- Li8TaO6 in P-1: r²SCAN shifted to the HSE06 gap calculated E_onset − E_g 0.27 eV, threshold energy for direct absorption of 10 per micrometer 2.75 eV, direct optical absorption coefficient α at λ = 589 nm 4.0 per μm, ideal solar cell efficiency for a 0.5 μm thick absorber with direct absorption only 17.7 %
- tetragonal MgZn2S3 in I-4m2, temperature: 300: Boltzmann equation in r²SCAN+rVV10 average κ_lat (r2SCAN+vdW, 300 K) 16.8 W/(m·K), smallest principal value of the lattice thermal conductivity tensor at 300 K from the Boltzmann transport equation with r²SCAN 12.90 W/(m·K), highest-to-lowest directional ratio of lattice thermal conductivity κ_l at 300 K obtained by solving the BTE with r2SCAN force constants 1.46, r2SCAN BTE mode-averaged phonon linewidth normalized by frequency at 300 K 1.17 %, off-diagonal fraction κ_OD/κ_L at 300 K (BTE, r2SCAN) 0.91 %
- Sc5NbGa6 in C2/m: r2SCAN total magnetic moment per atom 0.00 Bohr magnetons per atom
- P63/mmc MnTe(11-20) on F-43m AlAs(110), fit 3: r²SCAN+rVV10 with HSE06 band edges valence-band offset (MnTe minus AlAs) 0.710 eV, conduction-band offset (MnTe minus AlAs) -0.205 eV
- monoclinic Na6Si2Se7 in C2/c: r²SCAN+rVV10 shifted to the HSE06 gap threshold energy for direct absorption of 1 per micrometer 3.61 eV, calculated E_onset − E_g 0.29 eV, threshold energy for direct absorption of 10 per micrometer 4.02 eV, direct optical absorption coefficient α at λ = 589 nm 0.00 per μm, ideal solar cell efficiency for a 0.5 μm thick absorber with direct absorption only 1.0 %
- monoclinic Mg5MnO6 in C2/m: HSE06 calculated direct gap E_g^dir 4.26 eV
- monoclinic Sr2Mg2Zn3 in C2/m: r2SCAN orbital-resolved DOS at E_F for Sr 4d (eV⁻¹ per Sr atom) 0.68, orbital-resolved DOS at E_F for Zn 3d (eV⁻¹ per Zn atom) 0.005
- monoclinic HfPdZn11 in C2/m: r2SCAN density of states at the Fermi level 0.25 per eV per atom
- La5GaTe4 in I4/m: r²SCAN+rVV10 volume-normalized absorption cross section of a small nanosphere in water (400–700 nm) 17 μm²/μm³, volume-normalized absorption cross section of a small nanosphere in water (700–1350 nm) 12 μm²/μm³
- tetragonal SrCoCuGe2 in I-4m2: r2SCAN electric field gradient (EFG) V_zz at germanium nuclei 10.1 ×10²¹ V/m², EFG asymmetry (Ge) 0.23, absolute value of eQV_zz/h at the germanium nucleus 47.8 MHz, highest-frequency Ge NQR line 7.93 MHz
- trigonal Ca9Bi3N2 in P-3m1: r²SCAN+rVV10 number of interstitial electrons per formula unit 0.94
- Ti6Mn5Ir in Immm: r2SCAN on-site magnetic moment m_Ir 0.11 μB
- a-Fe78Co12B10: r2SCAN (remark: a learned potential made the glass) density 7.62 g/cc
- hexagonal YbPdSn(11-21) slab in P-62m, top layer PdSn, then Yb: r2SCAN work function φ 4.11 eV
- tetragonal Ca3ZnO4 in P4/mmm: r2SCAN bulk modulus B 123 GPa
- cubic GeSnO3 in Pm-3m: rev-vdW-DF2+U photon energy at which the absorption coefficient reaches 10 μm⁻¹ 2.915 eV, reflectivity R(λ = 589 nm) 26.04 %, RI at 589 nm 3.084, extinction coefficient κ (λ = 589 nm) 0.000, RI at 193 nm 0.763, extinction coefficient κ (λ = 193 nm) 1.159
- tetragonal CsCaP in P4/nmm: HSE06 calculated energy gap 2.38 eV
- Li3BO3 in P21/c, Li vacancy, site 4e at 0.22 0.02 0.89: r²SCAN with HSE06 band edges (remark: further charges may be stable) number of unpaired spins in charge state 0 1, number of unpaired spins in charge state -1 0.00
- orthorhombic FeIr3 in Pmmm: r²SCAN with spin–orbit coupling magneto-crystalline anisotropy energy density K_MCA 3.03 MJ/m³, E_MCA 1.0 meV per magnetic atom
- tetragonal NbS (niobium monosulfide) in P4/nmm: SevenNet-0 (machine-learned potential) VRH shear modulus G 29.48 GPa, VRH Young's modulus 78.80 GPa, c11 137.6 GPa, c12 79.00 GPa, c13 63.41 GPa, c33 80.05 GPa
- scheelite SrWO4 in I41/a: r2SCAN electric field gradient (EFG) V_zz at oxygen nuclei 2.15 ×10²¹ V/m², EFG asymmetry (O) 0.44, absolute value of eQV_zz/h at the oxygen nucleus 1.33 MHz, highest-frequency O NQR line 0.386 MHz
- cubic Ta (tantalum) in Pm-3n: r2SCAN closest Ta–Ta contact distance 2.64 Å
- orthorhombic RbSc3F10(001) slab in Pmma, top layer half a layer of Sc, then Rb, from the bulk band edges: HSE06 conduction band minimum below the vacuum level 1.77 eV
- monoclinic Ba2CrNbS6 in C2/m: r2SCAN electric field gradient (EFG) V_zz at chromium nuclei -0.48 ×10²¹ V/m², EFG asymmetry (Cr) 0.85, absolute value of eQV_zz/h at the chromium nucleus 1.73 MHz, highest-frequency Cr NQR line 0.963 MHz
- tetragonal PdAu6Zn in I4/mmm: r2SCAN bulk modulus K 150 GPa
- rhombohedral BaTa2As2O11 in R-3m, -2.4% biaxial strain in the (11-20) plane: PBEsol lowest optical-branch frequency at the BZ center (negative for an imaginary mode) -92.79 cm^-1, ε_∞ (isotropic average) 4.012, directionally averaged long-wavelength refractive index 2.003
- hexagonal Ca3AsP2 in P-62m: G0W0 with spin-orbit coupling calculated energy gap 1.23 eV
- monoclinic Sn5Te6 in C2/m: r²SCAN+rVV10 elastic constant C11 62.5 GPa, elastic constant C12 24.2 GPa, elastic constant C13 31.2 GPa, elastic constant C22 59.6 GPa, elastic constant C23 29.6 GPa, elastic constant C33 53.9 GPa
- monoclinic Ba3Al2S6 in C2/c, at 300 K: r²SCAN+rVV10 single-grain lattice thermal conductivity κ_l (a axis, 100 nm grain) 1.0 W/(m·K), lattice contribution to the thermal conductivity along b within one grain of size 100 nm 0.61 W/(m·K), κ_L ∥ c (within one 100 nm grain) 0.85 W/(m·K)
- Zn2In2S5 in R3m: HSE06 with spin–orbit coupling intrinsic conductivity normalised by the relaxation time τ at 600 K 0.0011 ×10¹⁸ per Ω m s, intrinsic conductivity normalised by the relaxation time τ at 900 K 0.029 ×10¹⁸ per Ω m s
- rhombohedral LaAu3F12 in R-3c: r2SCAN m* of holes parallel to the (001) plane 18 m_e, effective mass of holes in the c direction 10 m_e
- cubic Cs2PaCl6 (cesium hexachloroprotactinate(IV)) in Fm-3m: r²SCAN+rVV10 shifted to the HSE06 gap threshold energy for direct absorption of 10 per micrometer 6.81 eV, direct optical absorption coefficient α at λ = 589 nm 0.00 per μm, ideal solar cell efficiency for a 0.5 μm thick absorber with direct absorption only 0.0 %